Simulation summary

[SevenNet-l3i5+D3(BJ) (machine-learned potential)] titanium orthosilicate (TiSiO4) (P63mc): conventional cell volume = 250.0 Å³, number of formula units Z = 2, volume per atom = 20.83 Å³
[DFT (r2SCAN)] LiNaB2C2 (P-6m2): conventional cell volume = 102.0 Å³, number of atoms in the cell = 12, volume per atom = 8.500 Å³